Simulation summary

We ran r2SCAN+rVV10 on monoclinic Ba1 P1 Sb1 [P21/m] and found that its number of electrons in occupied 5p states per Ba atom is 6.0, its band center ε_5p − EF of occupied Ba states is -13.46 eV, its number of electrons in occupied 5s states per Sb atom is 1.8, its band center ε_5s − EF of occupied Sb states is -8.86 eV, its number of electrons in occupied 5p states per Sb atom is 3.7 and its band center ε_5p − EF of occupied Sb states is -2.30 eV.